Au8Sb (I4/mmm), 121Sb Mössbauer spectrum by r2SCAN meta-GGA => antimony isomer shift referenced to InSb -3.52 mm/s, Sb quadrupole coupling constant 0.91 mm/s
Re2SbO6 (C2/c), 121Sb Mössbauer spectrum by r2SCAN meta-GGA => antimony isomer shift referenced to InSb -5.12 mm/s, Sb quadrupole coupling constant 13.84 mm/s, EFG tensor eigenvalue Vzz for Sb -31.6 ×10²¹ V/m², η of the EFG at Sb 0.25
La3SbN (Cmmm), 121Sb nuclear gamma resonance (NGR) spectrum by r²SCAN+rVV10 => antimony isomer shift referenced to InSb 1.35 mm/s
NbSbTe4 (Cmc21), 121Sb Mössbauer spectrum by r²SCAN+rVV10 => antimony isomer shift referenced to InSb -3.02 mm/s, Sb quadrupole coupling constant -4.98 mm/s, EFG tensor eigenvalue Vzz for Sb 11.4 ×10²¹ V/m², η of the EFG at Sb 0.85
CuSbSe (P213), 121Sb Mössbauer spectrum by r2SCAN meta-GGA => antimony isomer shift referenced to InSb -3.37 mm/s, Sb quadrupole coupling constant -10.38 mm/s, EFG tensor eigenvalue Vzz for Sb 23.7 ×10²¹ V/m², η of the EFG at Sb 0.00
silver(I) hexafluoroantimonate (P4_2/mcm), 121Sb nuclear gamma resonance (NGR) spectrum by r2SCAN meta-GGA => antimony isomer shift referenced to InSb 9.72 mm/s, Sb quadrupole coupling constant -0.69 mm/s, EFG tensor eigenvalue Vzz for Sb 1.58 ×10²¹ V/m², η of the EFG at Sb 0.45
AgAu4Sb (Cmmm), 121Sb nuclear gamma resonance (NGR) spectrum by r2SCAN meta-GGA => antimony isomer shift referenced to InSb -3.40 mm/s, Sb quadrupole coupling constant -0.48 mm/s, EFG tensor eigenvalue Vzz for Sb 1.09 ×10²¹ V/m², η of the EFG at Sb 0.19
Ag6GaSb (P4/mmm), 121Sb nuclear gamma resonance (NGR) spectrum by r2SCAN meta-GGA => antimony isomer shift referenced to InSb -1.29 mm/s, Sb quadrupole coupling constant -1.51 mm/s, EFG tensor eigenvalue Vzz for Sb 3.45 ×10²¹ V/m², η of the EFG at Sb 0.00